formula	space group	method	remark	result
Rh2Co8Pt	C2/m	MACE-MPA-0 (machine-learned potential)	-	unit cell volume 267.7 Å³; number of atoms in the cell 22; volume per atom 12.17 Å³
AgCd2PuO6	R3	DFT-r2SCAN	-	unit cell volume (hexagonal axes) 419.7 Å³; number of formula units Z 3
Mg3PuN4	P2/c	DFT-r2SCAN	-	unit cell volume 181.4 Å³; number of atoms in the cell 16
TaSe5	Cmcm	r2SCAN+D3(BJ)	-	unit cell volume (24 atoms) 593.1 Å³
Mg6NPSb2	Fm-3m	DFT-PBEsol	-	unit cell volume (Z = 4) 767.9 Å³
CuAu2Zn3	P4/mmm	r2SCAN+rVV10	-	unit cell volume (6 atoms) 86.15 Å³
Rh4Ni	C2/m	DFT-HSE06	doubtful	unit cell volume 132.9 Å³; number of formula units Z 2
Sc4SbAs3	Pm-3m	DFT (LDA)	-	unit cell volume 163.0 Å³; number of formula units Z 1